With Boltzmann equation in r2SCAN, with Ga's mass set to 300, we obtain for orthorhombic GaLa₃Te₂ (Fddd, orthorhombic) (temperature: 300, mass of: Ga, mass: 300.0) a mean relative phonon linewidth at 300 K (BTE, r2SCAN, one element's mass changed) of 0.61 %, an off-diagonal share of the phonon thermal conductivity at 300 K from r2SCAN Boltzmann transport with one atomic species assigned a different mass of 5.07 %, a relative weight of four-phonon processes in the scattering of heat-conducting phonons at 300 K after changing the mass of one atomic species (r2SCAN Boltzmann transport) of 7.5 % and a mean free path above which phonons carry half of the heat at 300 K (Boltzmann transport equation, r²SCAN, altered mass for one element) of 64.5 nm.